DFT results

monoclinic Rb2K2CsF5 in C2/m, uniaxial strain ∥ [001]: -1% by DFT (PBEsol) => lowest optical phonon frequency at Γ (imaginary shown as negative) 48.15 cm-1, ε_∞ (isotropic average) 2.178, polarization-averaged long-wavelength refractive index 1.476
Li2HgSiSe2Te2 in Fmm2, +1.2% shear strain between [010] and [100] by DFT (PBEsol) => lowest optical phonon frequency at Γ (imaginary shown as negative) 25.11 cm-1